First-principles data

orthorhombic Sr₂Al₃ [Fdd2, orthorhombic] / time-dependent r2SCAN / TDDFT principal electron energy-loss peak position 12.0 eV
Al3SiS6 [P-6] / time-dependent r2SCAN / TDDFT principal electron energy-loss peak position 18.3 eV